Formula; Space group; Case; Functional; Result
Cu2CdSiSTe2Se; Cm; +3.6% shear strain between [100] and [010]; r²SCAN; lowest zone-center optical phonon frequency (negative if imaginary) 43.45 cm^-1
ZnIrTeO6; P-31c, #163; -; r²SCAN; "V_zz(Zn) 0.92 ×10²¹ V/m²; Zn quadrupolar asymmetry parameter η_Q 0.14; magnitude of e²qQ/h at the Zn site 2.72 MHz; highest Zn NQR frequency 0.813 MHz; V_zz(Te) 7.33 ×10²¹ V/m²; Te quadrupolar asymmetry parameter η_Q 0.45"